Calculated properties

Compound & Space group & Theory & r2SCAN+rVV10 work of adhesion W_ad with Cu(111) [J m⁻²] \\
\hline
Ta4CN & P312, no. 149 & r2SCAN+rVV10 & 4.57 \\